Simulation summary

Crystal; Symmetry; Functional; Remark; Result
Mg1 O2 Zn1; No. 160; PBE; -; "volume of the unit cell (hexagonal axes) 299.6 Å³; number of atoms in the cell 24"
N4 O1 Sc5; No. 71; r²SCAN; -; "unit cell volume (Z = 2) 225.4 Å³; volume per atom 11.27 Å³"
Cd3 Hg1 S4; No. 160; PBEsol; -; "unit cell volume (hexagonal axes) 599.6 Å³; number of formula units Z 3"
Pu2Co; P-62m; PET-OMat-S (machine-learned potential); doubtful: it relaxed to a cell whose proportions differ from the given one's by over 8%; "cell volume 183.4 Å³; number of formula units Z 3; volume per atom 20.38 Å³"
C2 Cr1 Mo1; No. 164; SevenNet-0 (machine-learned potential); -; "volume of the unit cell (4 atoms) 38.74 Å³; volume per atom 9.684 Å³"
stannite Cu2CdSnS4; I-42m; r²SCAN; -; "cell volume 339.3 Å³; number of atoms in the cell 16"
Ca8 O10 Pb1 Sn1; No. 75; PBEsol; -; unit cell volume (Z = 1) 286.2 Å³
S1 Si1; No. 36; vdW-DF3-opt2; -; "cell volume V 175.4 Å³; number of atoms in the cell 8"
T′-La2CuO4; No. 139; r²SCAN; -; volume of the unit cell (Z = 2) 201.2 Å³
Ag1 Ga1 Ge5; No. 123; PBEsol; -; unit cell volume (7 atoms) 133.1 Å³
NbIr3Si2; P4/mmm; MACE-MPA-0 (machine-learned potential); -; "unit cell volume 84.09 Å³; number of formula units Z 1"
Cu3Al10Se17; C2; r²SCAN; -; conventional cell volume (60 atoms) 1419 Å³